First-principles data

We ran r²SCAN with spin–orbit coupling on valence-band holes in MgZnSi2P4 [I-4] and found that its max. power factor/τ (Seebeck magnitude ≥ 100 μV/K, T = 300 K) is 18 ×10¹⁰ W/(m K² s). We ran r²SCAN with spin–orbit coupling on n-type carriers in Ge3SeS2 [P21/m] (remark: The undoped crystal's own electrons and holes change the coefficient by 10 μV/K or more up to 10¹⁹ per cm³ at 900 K, and the second set's often at heavier doping and lower temperature too. Those values hang on the gap, and on giving electrons and holes the same relaxation time. r2SCAN usually makes a gap too narrow. HSE06 gives these bands a gap of 0.88 eV) and found that its peak thermoelectric power factor per relaxation time at 300 K is 21 ×10¹⁰ W/(m K² s) and its peak thermoelectric power factor per relaxation time at 600 K is 56 ×10¹⁰ W/(m K² s). When electrons in Cu2CdSnTe3Se [Cm] is calculated with HSE06 with spin–orbit coupling, the peak thermoelectric power factor per relaxation time at 300 K is 2.8 ×10¹⁰ W/(m K² s), the peak thermoelectric power factor per relaxation time at 600 K is 8.9 ×10¹⁰ W/(m K² s) and the peak thermoelectric power factor per relaxation time at 900 K is 17 ×10¹⁰ W/(m K² s). We ran r²SCAN with spin–orbit coupling on valence-band holes in SrCa3O4 [Pm-3m] and found that its peak thermoelectric power factor per relaxation time at 300 K is 32 ×10¹⁰ W/(m K² s), its peak thermoelectric power factor per relaxation time at 600 K is 80 ×10¹⁰ W/(m K² s) and its peak thermoelectric power factor per relaxation time at 900 K is 110 ×10¹⁰ W/(m K² s). When valence-band holes in ZnSiP [C2/m] is calculated with HSE06 with spin–orbit coupling, the peak thermoelectric power factor per relaxation time at 300 K is 4.3 ×10¹⁰ W/(m K² s), the peak thermoelectric power factor per relaxation time at 600 K is 14 ×10¹⁰ W/(m K² s) and the peak thermoelectric power factor per relaxation time at 900 K is 28 ×10¹⁰ W/(m K² s). We ran r²SCAN with spin–orbit coupling on n-type carriers in Na2CuAs [Cmcm] (remark: The undoped crystal's own electrons and holes change the coefficient by 10 μV/K or more up to 10¹⁸ per cm³ at 900 K, and the second set's often at heavier doping and lower temperature too. Those values hang on the gap, and on giving electrons and holes the same relaxation time. r2SCAN usually makes a gap too narrow. HSE06 gives these bands a gap of 1.27 eV) and found that its max. power factor/τ (Seebeck magnitude ≥ 100 μV/K, T = 300 K) is 8.7 ×10¹⁰ W/(m K² s). When n-type carriers in Cs2GeF6 [Fm-3m] is calculated with HSE06 with spin–orbit coupling, the peak thermoelectric power factor per relaxation time at 300 K is 3.1 ×10¹⁰ W/(m K² s), the peak thermoelectric power factor per relaxation time at 600 K is 8.6 ×10¹⁰ W/(m K² s) and the peak thermoelectric power factor per relaxation time at 900 K is 15 ×10¹⁰ W/(m K² s). When electrons in ScInF4 [C2/c] is calculated with r²SCAN with spin–orbit coupling, the peak thermoelectric power factor per relaxation time at 300 K is 8.7 ×10¹⁰ W/(m K² s), the peak thermoelectric power factor per relaxation time at 600 K is 21 ×10¹⁰ W/(m K² s) and the peak thermoelectric power factor per relaxation time at 900 K is 31 ×10¹⁰ W/(m K² s).